Simulation summary

| crystal | symmetry | case | theory | atomic volume [Å^3/atom] |
|---|---|---|---|---|
| SiGeO$_4$ | P2$_1$, monoclinic | periodic 2/2 multilayer | r²SCAN | 14.4 |